With r²SCAN, we obtain for Sr$_{3}$CuIrO$_{6}$ [C2/c, monoclinic] an electric field gradient V$_{zz}$ at Cu of -4.59 ×10²¹ V/m², a Cu-site field-gradient asymmetry parameter of 0.39, a magnitude of the Cu quadrupole coupling constant of 24.4 MHz and a position of the highest-frequency peak in the copper NQR spectrum of 12.5 MHz.
Calculations on LiKSO$_{4}$ [I-4, tetragonal] with TM yield an enthalpy of formation of -1.94 eV per atom.
With r2SCAN+U, we obtain for 2H delafossite CuCrO$_{2}$ a phonon contribution to the Helmholtz free energy (T = 50 K) of 70 meV per atom, a phonon contribution to the Helmholtz free energy (T = 100 K) of 68 meV per atom, a phonon contribution to the Helmholtz free energy (T = 200 K) of 60 meV per atom, a phonon contribution to the Helmholtz free energy (T = 298 K) of 44 meV per atom, a phonon contribution to the Helmholtz free energy (T = 600 K) of -40 meV per atom and a phonon contribution to the Helmholtz free energy (T = 1000 K) of -206 meV per atom.
Calculations on the point defect $\mathrm{V_{Bi}}^{×}$ in SrBi$_{2}$O$_{6}$ [P-31m, trigonal] (27-atom supercell, referenced to the pure elements) with PBEsol yield an E$_{form}$ of 8.54 eV.